r2SCAN+rVV10 run on Ni(110) deposited on cubic CdS(110) (remark: this method failed a lab check: work of separation) finished: work of separation = 2.06 J/m²
r2SCAN with HSE06 band edges run on ScInF4 [C2/c], O on F's site, site 8f at 0.21 0.46 0.69 finished: emission width at 300 K (electron capture at charge 0) = 0.68 eV
r2SCAN+U run on triclinic Ba3Mo2O2(PO4)4 [No. 2] finished: electron effective mass = 19.00 electron masses
r2SCAN run on NbVGa2 [P4/mmm] finished: interband ε2 (3 eV) = 13, interband ε2 (5 eV) = 11
r2SCAN+DMFT at 600 K with a fixed double counting run on tetragonal MnSn [No. 129], double counting: fixed, bands: r2scan, kelvin: 600 finished: magnetic ions' share of the states at the poorer edge of the gap by DMFT, taken as 0 if there is no gap or a wide band sets it = 0.00 %
r2SCAN+rVV10 run on monoclinic PtGeTe4 [No. 12] finished: plasma frequency = 4.07 eV, rms Fermi velocity = 6.85 ×10⁵ m/s, resistivity times mean free path = 21.3 ×10⁻¹⁶ Ω m², lowest plasma frequency = 3.24 eV, highest plasma frequency = 4.81 eV, resistivity times mean free path along best axis = 16.0 ×10⁻¹⁶ Ω m²
r2SCAN run on tetragonal LaAgOSe [No. 129] finished: volume = 20.0 Å³ per atom
r2SCAN run on tetragonal Mn3Ni12Sb [No. 123] finished: magnetisation = 1.10 T, spin polarisation at Fermi level = -25 %
r2SCAN + SOC run on monoclinic Ti2O(PO4)2·H2O [No. 4] finished: valence spin splitting = 0.00 meV, conduction spin splitting = 16 meV, conduction spin splitting coefficient α = 0.12 eV Å
r2SCAN run on orthorhombic Ca3Zn2Sn [No. 65] finished: reflectance (450 nm) = 51 %, reflectance (550 nm) = 59 %, reflectance (633 nm) = 61 %, reflectance (650 nm) = 61 %
HSE06 run on orthorhombic TiTaRe2Mo2 [No. 44] finished: calculated band gap = 0.00 eV
r2SCAN+rVV10 run on rhombohedral Li4TbDy3Te8 [No. 166] finished: distance to the next valence band = 0.00 eV
r2SCAN+rVV10 run on trigonal PtAu2Sb6 [No. 162] finished: resistivity times mean free path along worst axis = 21.6 ×10⁻¹⁶ Ω m²
r2SCAN+rVV10 run on orthorhombic Sr6Sb3O [No. 36] finished: volume = 37.5 Å³ per atom
r2SCAN run on tetragonal LiNi2P2 [No. 139] finished: mean Bader basin volume (Li) = 3.6 Å³, mean Bader basin volume (Ni) = 12.2 Å³, mean Bader basin volume (P) = 17.9 Å³
r2SCAN+U run on α-PbO2-type TiO2(0 1 0) surface, on: cation finished: adsorption energy of H2O on a metal or metalloid ion = -1.15 eV, adsorption energy of NH3 on a metal or metalloid ion = -1.21 eV, adsorption energy of H2O on a metal or metalloid ion less that of NH3 = 0.06 eV